{"formula": "Zn4InAlAs2Se4", "sg": "C2", "xc": "r2SCAN", "density [g/cm³]": 5.06, "energy above competing phases [meV/atom]": 26, "cohesive energy [eV/atom]": 3.02}
{"formula": "Zr2ZnIn3", "sg": "Cmmm", "xc": "r2SCAN", "density [g/cm³]": 7.87, "energy above competing phases [meV/atom]": 3, "cohesive energy [eV/atom]": 3.74, "states at Fermi level [per eV per atom]": 0.41}
{"formula": "BaGa2Se4", "sg": "Cccm", "xc": "r2SCAN", "density [g/cm³]": 4.78, "energy above competing phases [meV/atom]": -37, "cohesive energy [eV/atom]": 3.83, "observed": "density 4.78 g/cm³ (SrAl2Se4 type, directly measured density)"}
{"formula": "Ca3HgTe3Se", "sg": "Pm-3m", "xc": "r2SCAN+rVV10", "density [g/cm³]": 5.46, "energy above competing phases [meV/atom]": 93, "cohesive energy [eV/atom]": 3.69, "states at Fermi level [per eV per atom]": 0.17}
{"formula": "Ni2MnGa", "sg": "I4/mmm", "xc": "r2SCAN", "density [g/cm³]": 8.38, "energy above competing phases [meV/atom]": -38, "cohesive energy [eV/atom]": 4.23, "states at Fermi level [per eV per atom]": 0.35, "observed": "Ni2MnGa (L21, Fm-3m): density 8.13 g/cm³ (powder, X-ray density from cell 5.825 A, X-ray diffraction)"}
{"formula": "Ba2Au3InSn4", "sg": "P-4m2", "xc": "r2SCAN", "density [g/cm³]": 8.93}
{"formula": "amorphous In0.41Sn0.39Zr0.2Ox", "xc": "r2SCAN+rVV10", "remark": "a learned potential made the glass", "density [g/cm³]": 6.463, "Young's modulus [GPa]": 121.741, "mean coordination of the cations": 5.995, "mean bond length [Å]": 2.123, "formation energy [eV/atom]": -2.169}
{"formula": "PbAs2Te4", "sg": "C2/m", "xc": "r2SCAN+rVV10", "density [g/cm³]": 6.55, "energy above competing phases [meV/atom]": 50, "cohesive energy [eV/atom]": 2.84}
{"formula": "Co2NbGa", "sg": "P4/mmm", "xc": "r2SCAN+rVV10", "density [g/cm³]": 8.91, "energy above competing phases [meV/atom]": 178, "cohesive energy [eV/atom]": 5.12, "states at Fermi level [per eV per atom]": 0.40}
{"formula": "K2ZrI6", "sg": "R-3", "xc": "r2SCAN+rVV10", "density [g/cm³]": 4.18, "energy above competing phases [meV/atom]": 19, "cohesive energy [eV/atom]": 3.20}
{"formula": "amorphous silicon aluminum yttrium oxynitride (Si0.42Al0.35Y0.23O1.443N0.178)", "xc": "a learned potential", "density [g/cm³]": 3.291, "number density [atoms/nm³]": 77.231, "mean coordination of the cations": 4.686}
{"formula": "MgSn2S2Se", "sg": "Immm", "xc": "HSE06", "density [g/cm³]": 4.815, "mean distance to the nearest neighbour [Å]": 2.772, "lattice constant a [Å]": 3.993, "lattice constant b [Å]": 5.733, "lattice constant c [Å]": 12.20, "mean distance from the Sn site to its 6 nearest neighbours [Å]": 2.926}
{"formula": "amorphous La0.5Nb0.24Zr0.21Hf0.05Ox", "xc": "r2SCAN+rVV10", "remark": "a learned potential made the glass", "density [g/cm³]": 5.92}
{"formula": "PbBrCl", "sg": "Pnma", "xc": "optB86b-vdW", "density [g/cm³]": 6.54, "energy above competing phases [meV/atom]": -16}
{"formula": "CaTa2Ni4", "sg": "I4/mmm", "xc": "r2SCAN", "density [g/cm³]": 9.93, "energy above competing phases [meV/atom]": 234, "cohesive energy [eV/atom]": 5.27, "states at Fermi level [per eV per atom]": 0.74}
{"formula": "Hf4PtC3", "sg": "P63/mmc", "xc": "r2SCAN", "density [g/cm³]": 13.91, "energy above competing phases [meV/atom]": 80, "cohesive energy [eV/atom]": 7.83, "states at Fermi level [per eV per atom]": 0.32}
{"formula": "BaSbSe2S", "sg": "P2_1/c", "xc": "vdW-DF-cx", "density [g/cm³]": 5.41, "energy above competing phases [meV/atom]": 4, "states at Fermi level [per eV per atom]": 0.21}
{"formula": "AgBi2Te4", "sg": "P-3m1", "xc": "r2SCAN+rVV10", "density [g/cm³]": 7.54, "energy above competing phases [meV/atom]": 41, "cohesive energy [eV/atom]": 2.78, "states at Fermi level [per eV per atom]": 0.38}
{"formula": "NiPt7", "sg": "Fm-3m", "xc": "r2SCAN", "density [g/cm³]": 19.90, "energy above competing phases [meV/atom]": 5, "cohesive energy [eV/atom]": 5.58}
{"formula": "Mg10Mn3O16", "sg": "Pmmm", "xc": "r2SCAN+U", "density [g/cm³]": 3.80, "energy above competing phases [meV/atom]": 24}
{"formula": "Co2Ga", "sg": "I4/mmm", "xc": "r2SCAN", "density [g/cm³]": 8.85, "cohesive energy [eV/atom]": 4.16, "states at Fermi level [per eV per atom]": 0.69}
{"formula": "BaCuGe2", "sg": "R-3m", "xc": "r2SCAN", "density [g/cm³]": 6.275, "mean distance to the nearest neighbour [Å]": 2.718, "lattice constant a [Å]": 4.145, "lattice constant c [Å]": 18.47, "mean distance from the Cu site to its 6 nearest neighbours [Å]": 2.521}
{"formula": "TiBe", "sg": "Pm-3m", "xc": "r2SCAN", "density [g/cm³]": 3.76, "energy above competing phases [meV/atom]": 27, "cohesive energy [eV/atom]": 4.40, "states at Fermi level [per eV per atom]": 0.239}
{"formula": "NaCuTe", "sg": "P4/nmm", "xc": "r2SCAN+rVV10", "density [g/cm³]": 5.37, "energy above competing phases [meV/atom]": 28, "cohesive energy [eV/atom]": 3.15}